Computed values

We ran r²SCAN+rVV10 on TlAgBiCl₆ (C2, No. 5) and found that its hole effective mass m_h* at 6° to the [101] axis is 1.1 m_0, its m*_h,b is 3.7 m_0 and its hole effective mass m_h* at 2° to the [10−1] axis is 5.6 m_0. When Ni2Mn3Nb(PO4)6 (P1) is calculated with r²SCAN+U, the m_h at 19° to the (001) plane normal is 3.0 m_0, the hole eff. mass (6° from bc-plane normal) is 3.1 m_0 and the hole effective mass at 14° from the b axis is 4.8 m_0. We ran DFT-r2SCAN on Rb₃Na(BO₃)₂ (P-3m1, No. 164) and found that its m_h* (ab plane) is 3.4 m_0. When Li₂CoCl₄ (P2/m, No. 10) is calculated with r²SCAN+U, the m*_h,b is 0.69 m_0 and the m_h at 35° to the (001) plane normal is 12 m_0. We ran DFT-r2SCAN on RbMgCl3·6H2O (C2/c) and found that its hole eff. mass (11° from bc-plane normal) is 10 m_0, its m*_h,b is 11 m_0 and its effective mass of holes at 11° to the c-axis is 12 m_0. When ZnSnAsP (R3m, No. 160) is calculated with DFT-r2SCAN, the m_h* (ab plane) is 0.26 m_0 and the hole effective mass along [001] is 1.1 m_0. We ran r²SCAN+rVV10 on BaCuScTe3 (Cmcm) and found that its effective mass of holes in the a direction is 0.20 m_0, its hole effective mass along [001] is 0.58 m_0 and its m*_h,b is 0.84 m_0. We ran DFT-r2SCAN on cobaltite (CoAsS) and found that its m*_h,b is 0.58 m_0, its effective mass of holes in the a direction is 0.59 m_0 and its hole effective mass along [001] is 0.72 m_0. We ran DFT-r2SCAN on KNa₂RhF₆ (P2₁/c, No. 14) and found that its m_h at 3° to [100] is 16 m_0. When C36H34O4 (P-1) is calculated with r²SCAN+rVV10, the hole effective mass m_h* at 32° to the [101] axis is 2.0 m_0 and the hole effective mass m_h* at 15° to the [10−1] axis is 14 m_0. We ran DFT-r2SCAN on MgGeB₂O₆ (C2/c, No. 15) and found that its m_h at 12° to [100] is 1.7 m_0, its m*_h,b is 2.8 m_0 and its m_h at 12° to the (001) plane normal is 6.2 m_0. When Cs₂KMn₂Br₇ (I4/mmm, No. 139) is calculated with r²SCAN+U+rVV10, the m_h* (ab plane) is 4.8 m_0 and the hole effective mass along [001] is 4.8 m_0. We ran DFT-r2SCAN on La3SmN4 (P2/c) and found that its hole effective mass m_h* at 4° to the [101] axis is 0.68 m_0, its m*_h,b is 0.70 m_0 and its hole effective mass m_h* at 4° to the [10−1] axis is 0.96 m_0. When Na₂TlAg₃Br₆ (C2/m, No. 12) is calculated with r²SCAN+rVV10, the effective mass of holes at 2° to the c-axis is 0.35 m_0, the m*_h,b is 0.45 m_0 and the hole eff. mass (2° from bc-plane normal) is 5.2 m_0. When Cs₂TiCl₂F₄ (C2/m, No. 12) is calculated with r²SCAN+rVV10, the m*_h,b is 3.2 m_0, the hole eff. mass (6° from bc-plane normal) is 9.8 m_0 and the effective mass of holes at 6° to the c-axis is 13 m_0. We ran DFT-r2SCAN on ZrTiO₄ (P1, No. 1) and found that its hole effective mass at 18° from the b axis is 2.2 m_0, its m_h at 12° to [100] is 3.6 m_0 and its m_h at 15° to the (001) plane normal is 9.7 m_0. When K₃TlTh₂S₆ (C2/m, No. 12) is calculated with r²SCAN+rVV10, the effective mass of holes at 5° to the c-axis is 0.81 m_0, the m*_h,b is 1.4 m_0 and the hole eff. mass (5° from bc-plane normal) is 11 m_0. When Sr₈La₃Ru₃O₂₁ (P1, No. 1) is calculated with DFT-r2SCAN, the hole effective mass at 3° from the b axis is 33 m_0. We ran DFT-r2SCAN on K2NiF4-type Rb2MgF4 (I4/mmm) and found that its m_h* (ab plane) is 8.3 m_0 and its hole effective mass along [001] is 28 m_0. We ran r²SCAN+rVV10 on BiCdInCl6 (P-31c) and found that its m_h* (ab plane) is 1.5 m_0 and its hole effective mass along [001] is 0.70 m_0. We ran r²SCAN+U on NiV₂Te₂O₁₀ (P-1, No. 2) and found that its hole effective mass at 24° from the b axis is 0.69 m_0, its effective mass of holes at 19° to the c-axis is 2.4 m_0 and its hole eff. mass (5° from bc-plane normal) is 6.8 m_0. When KAg₃Cd(CN)₆ (P312, No. 149) is calculated with DFT-r2SCAN, the m_h* (ab plane) is 1.5 m_0 and the hole effective mass along [001] is 3.0 m_0. When Pb₂In₃PaTe₆ (C2/m, No. 12) is calculated with r²SCAN+rVV10, the hole effective mass m_h* at 7° to the [101] axis is 0.56 m_0, the m*_h,b is 0.99 m_0 and the hole effective mass m_h* at 9° to the [10−1] axis is 1.2 m_0. When CaYO(BO₃) (Pnma, No. 62) is calculated with DFT-r2SCAN, the hole effective mass along [001] is 1.4 m_0, the effective mass of holes in the a direction is 4.5 m_0 and the m*_h,b is 7.4 m_0. When C₈H₁₀N₈O₄Zn₂ (C2/c, No. 15) is calculated with r²SCAN+rVV10, the effective mass of holes at 6° to the c-axis is 8.0 m_0 and the hole eff. mass (6° from bc-plane normal) is 46 m_0. When C₁₄H₈ClCrHgNO₃ (P2₁, No. 4) is calculated with r²SCAN+rVV10, the m*_h,b is 42 m_0 and the m_h at 2° to [100] is 43 m_0. When Cs2RbTlBi2 (Ibam) is calculated with r²SCAN+rVV10, the effective mass of holes in the a direction is 0.56 m_0, the hole effective mass along [001] is 2.2 m_0 and the m*_h,b is 4.7 m_0. We ran r²SCAN+U+rVV10 on NaMnGe2Cl8 (P-1) and found that its hole effective mass at 7° from the b axis is 1.1 m_0, its hole eff. mass (10° from bc-plane normal) is 3.9 m_0 and its effective mass of holes at 12° to the c-axis is 7.2 m_0. When GdYS2F2 (P4mm) is calculated with DFT-r2SCAN, the m_h* (ab plane) is 0.50 m_0 and the hole effective mass along [001] is 7.0 m_0. When Tl2TaBr4Cl2 (C2/m) is calculated with r²SCAN+rVV10, the effective mass of holes in the a direction is 2.4 m_0, the m*_h,b is 3.6 m_0 and the hole effective mass m_h* normal to the (001) plane is 16 m_0. When β-CoSO₄ is calculated with r²SCAN+U, the hole effective mass along [001] is 6.2 m_0, the effective mass of holes in the a direction is 6.9 m_0 and the m*_h,b is 13 m_0. When AuSbOSe (P2₁, No. 4) is calculated with DFT-r2SCAN, the m*_h,b is 0.82 m_0, the hole effective mass m_h* at 5° to the [10−1] axis is 0.86 m_0 and the hole eff. mass (20° from bc-plane normal) is 6.1 m_0.